First-principles data

According to r²SCAN, Pd<sub>2</sub>TaGa in P4/mmm has a formation energy of -0.43 eV/atom.
According to RPBE, SrMg<sub>9</sub>In<sub>3</sub> in C2/m has an adsorption energy of H by RPBE of -0.16 eV.
At the r²SCAN level, ZrFeCoGe<sub>2</sub> in I-4m2 shows a field gradient Vzz (Zr) of 0.27 ×10²¹ V/m², a field gradient's asymmetry (Zr) of 0.00, a quadrupole coupling size (Zr) of 1.15 MHz, a highest NQR line (Zr) of 0.345 MHz, a field gradient Vzz (Fe) of -0.80 ×10²¹ V/m² and a field gradient's asymmetry (Fe) of 0.00.
According to r2SCAN+rVV10, alpha-tin(II) selenide in Pnma has a static dielectric constant of 30.5. In the lab, it shows a static permittivity of 45 (orthorhombic, distorted NaCl).
According to HSE06, GaAsO<sub>4</sub> (gallium orthoarsenate) in I4<sub>1</sub>md has a calculated least direct gap of 2.38 eV.
At the r2SCAN+rVV10 level, C11H17NO6 in P21 shows a field gradient Vzz (N) of -10.2 ×10²¹ V/m², a field gradient's asymmetry (N) of 0.11, a quadrupole coupling size (N) of 5.03 MHz and a highest NQR line (N) of 3.91 MHz.
According to r²SCAN, Hf<sub>2</sub>V<sub>3</sub>Mo in R-3m has a wavelength (dip in reflectance) of 720 nm and a reflectance (dip in reflectance) of 59 %.
According to r2SCAN+D3(BJ), the (110) surface of VPd2Zn in P4/mmm (7.7 Å film) has a work function of 4.49 eV.
At the r²SCAN level, Tl<sub>2</sub>Zn(H<sub>2</sub>P<sub>2</sub>O<sub>7</sub>)<sub>2</sub>·2H<sub>2</sub>O in P-1 shows a highest polar longitudinal frequency of 3451 cm-1.
According to HSE06, Na<sub>2</sub>CuFeO<sub>4</sub> in P2/m has a formation energy of -1.31 eV/atom.
At the r2SCAN+D3(BJ) level, TaIr2RuSi2 in I4mm shows an energy of mixing from TaRu3Si2 and TaIr3Si2 in the P4/mmm structure of -100.1 meV/atom.
At the r²SCAN level, orthorhombic BaSrZnP2 in Cmc21, orthorhombic (remark: signs depend on the cell's orientation) shows a second-harmonic coefficient (d32) of -9.90 pm/V, a second-harmonic coefficient (d33) of -7.02 pm/V and a second-harmonic coefficient (d31) of 2.19 pm/V.
At the r2SCAN+rVV10 level, the rhombohedral RbLaO<sub>2</sub>(0001)/tetragonal Bi<sub>2</sub>O<sub>2</sub>Se(101) interface shows a work of separation of 0.619 J/m², a shortest distance across of 2.79 Å and an interface dipole of -1.59 eV.
At the r²SCAN level, MgInAl<sub>2</sub> in P4mm shows an interband ε2 (0.5 eV) of 89, an interband ε2 (0.75 eV) of 46, an interband ε2 (1 eV) of 44, an interband ε2 (1.25 eV) of 56, an interband ε2 (1.5 eV) of 51 and an interband ε2 (2 eV) of 20.
According to r²SCAN, TiPdSb in P-62m has a net magnetic moment of 0.00 μB/atom.
According to PET-MAD-S 1.6 (machine-learned potential), CsNaSn<sub>2</sub>Cl<sub>6</sub> in R3 has a shear modulus (Hill average) of 2.50 GPa, a Young's modulus (Hill average) of 6.84 GPa, an elastic constant C11 of 13.39 GPa, an elastic constant C12 of 8.98 GPa, an elastic constant C13 of 6.72 GPa and an elastic constant C33 of 8.93 GPa.